compound	space group	system	experimental value	method	remark	result
ordered In1.5Ga0.5Sn	Cmmm, No. 65	-	-	r²SCAN	-	plasma frequency 7.52 eV; rms Fermi velocity 11.3 ×10⁵ m/s; resistivity times mean free path 10.6 ×10⁻¹⁶ Ω m²; lowest plasma frequency 4.84 eV; highest plasma frequency 9.98 eV; resistivity times mean free path along best axis 6.45 ×10⁻¹⁶ Ω m²
NbCu3Te2Se2	Cmm2, No. 35	600 K	-	r²SCAN+rVV10	-	cubic forces at classical thermal displacements percent of harmonic 27; four phonon percent of heat carrying phonons scattering 15; tunnelling percent of conductivity 3
Sn2Ti5As2	Cmce, No. 64	-	-	r²SCAN	-	nearest neighbours (Ti–As) 2.55 Å; nearest neighbours (Ti–Sn) 2.77 Å
ZnPtHfSc	F-43m, No. 216	-	-	r²SCAN	-	plasma frequency 4.81 eV; rms Fermi velocity 4.37 ×10⁵ m/s; resistivity times mean free path 9.89 ×10⁻¹⁶ Ω m²
Mo2BC	Cmcm, No. 63	-	-	r²SCAN+rVV10	-	cohesive energy 6.80 eV per atom
3R-AgNiO2	R-3m	-	-	HSE	-	calculated gap of one spin 3.31 eV
B32 InLi	-	-	C44 26.66 GPa (single crystal, 293 K, ultrasonic)	PBE0	-	elastic constant C33 53.5 GPa; elastic constant C44 42.9 GPa; elastic constant C66 42.9 GPa
BiPd	P21/c, No. 14	-	-	r²SCAN	-	energy of formation -0.3 eV per atom
Pd3RhSc4	P4/mmm, No. 123	-	-	r²SCAN	metallic, and in good metals electrons carry most of the heat	electronic thermal conductivity by Wiedemann Franz at 300 K 64 W/(m K); bulk over shear modulus 3.36; longitudinal sound speed 5.01 km/s; transverse sound speed 2.31 km/s; mean sound speed 2.60 km/s; Debye temperature 298 K; minimum lattice thermal conductivity 0.79 W/(m K)
GaTeCl	Pnnm, No. 58	Ga antisite on the Te site	-	HSE	further charges may be stable; From another starting structure this defect rearranged the whole cell, so a lower form exists, its energies are upper limits, and its levels may be wrong	transition level above valence band (+3/+2) 0.77 eV; transition level below conduction band (+3/+2) 2.26 eV; transition level above valence band (+2/+1) 1.01 eV; transition level below conduction band (+2/+1) 2.02 eV; transition level above valence band (+1/-1) 1.37 eV; transition level below conduction band (+1/-1) 1.65 eV
CoAg3F6	P21/c, No. 14	-	-	HSE	-	calculated band gap 2.5 eV
AgCdInSe3	Cm	(010) surface, 6.4 Å film	-	GGA-PBEsol	-	surface ionization energy 5.4 eV
Pu2Fr3Cl8	P-1, No. 2	-	-	r²SCAN+U	-	mean Bader basin volume (Fr) 44.5 Å³; mean Bader basin volume (Pu) 22.9 Å³; mean Bader basin volume (Cl) 36.7 Å³
C11H10BrN3O	P-1, No. 2	-	-	r²SCAN+rVV10	-	elastic constant (C44) 8.8 GPa; elastic constant (C55) 11.7 GPa; elastic constant (C66) 10.7 GPa; elastic constant (C14) -3.7 GPa; elastic constant (C15) 8.8 GPa; elastic constant (C16) -4.2 GPa
CuGa2AsSe2	Cmc21	-	-	r²SCAN	-	electron mass (along c) 0.053 m_e; electron mass (along b) 0.088 m_e; electron mass (along a) 0.14 m_e
SnZr5Ge2	Fmmm, No. 69	substitutional Zn on the Sn site, 1 of 4 replaced	-	GGA-PBEsol	-	substitution energy 1.7 eV
In7As4Sb3	R3	-	-	HSE	-	calculated widest gap near the Fermi level 0.272 eV; calculated gap between filled and empty levels 0.272 eV
Pt5Se4(001)/cubic GaN(110) interface	-	-	-	r²SCAN+rVV10 with HSE06 band edges	this method failed a lab check: a barrier's change between two metals on one substrate	electron barrier 1.53 eV; hole barrier 1.48 eV
K2Cu(C2O4)2·4H2O	P21/c, No. 14	-	-	r²SCAN+U+rVV10	-	mean Bader charge (K) 0.89 e; mean Bader charge (Cu) 1.24 e; mean Bader charge (H) 0.62 e; mean Bader charge (C) 1.74 e; mean Bader charge (O) -1.24 e
NpCrCsS4	P-1, No. 2	-	-	r²SCAN+rVV10	-	energy above hull 78 meV/atom; cohesive energy 4.56 eV/atom; density 4.79 g/cm³; formation energy with spin-orbit coupling -1.436 eV/atom
laurionite-type SrOHI	-	-	-	r²SCAN	-	density 4.30 g/cm³; energy above competing phases -73 meV/atom; cohesive energy 4.10 eV/atom
Ba2CuO2F2	I4/mmm	-	-	HSE	-	electronic permittivity 3.51; refractive index 1.87; birefringence 0.212; reflectance below the gap 0.092; electronic polarisability 12.2 Å³ per formula unit
W2TlRb3S8	P-3m1, No. 164	-	-	r²SCAN+rVV10	-	electrons per atom (filled shells, S 3p) 4.6; band centre from the valence band top (filled shells, S 3p) -1.91 eV
BiZrSe	Immm, No. 71	-	-	MACE-MPA-0 (machine-learned potential)	-	energy of formation -0.8 eV per atom